ScSiSe [P4/nmm, tetragonal], spin-orbit: if heavy by DFT (r2SCAN) => 300 K resistivity of 8-nm-wide square nanowires from r2SCAN, corrected for spin-orbit interaction where applicable 33.7 μΩ·cm
CaZr3O [Cmcm] by DFT (r2SCAN) => 300 K resistivity of 8-nm-wide square nanowires from r2SCAN, corrected for spin-orbit interaction where applicable 42.0 μΩ·cm, electron transport relaxation time τ_tr at 300 K (Drude model, r2SCAN, incl. any SOC correction) 13.4 fs, r2SCAN Ziman electron-phonon resistivity at 77 K, SOC-corrected where applicable 6.67 μΩ·cm, plasma energy ħω_p calculated with r2SCAN, including any SOC shift 2.92 eV, phonon-limited (1/ρ)(dρ/dT) at T = 300 K 0.370 % per K, resistivity along the most resistive direction divided by that along the least resistive (r²SCAN, any spin-orbit correction included) 3.07